According to r²SCAN+U, V3Ga2O8 in C2/m has a total spin moment per formula unit of 0.00 μB.
At the r²SCAN+rVV10 level, GeSiTe2Se2 in C2 shows a net magnetic moment of 0.00 μB/formula unit.
According to r²SCAN, NiCaAs in P63/mmc has a total magnetic moment of 0.22 μB/formula unit.
According to r²SCAN, Ga2Co3Ti2 in R-3m has a net magnetic moment of 0.00 μB/formula unit.
According to WC, Co3Al5 in Im-3m has a magnetic moment per formula unit of 0.16 μB.
At the LDA level, GdBa2SbO6 in Fm-3m (remark: other calculations of this phase find no net moment) shows a magnetic moment of 7.0 μB per formula unit.
According to r²SCAN, Al4TiC4 in P-3m1 has a magnetic moment of 0.00 μB/formula unit.
According to r²SCAN, SrFe2AsN in Cmcm has a net moment per formula unit of 0.00 μB.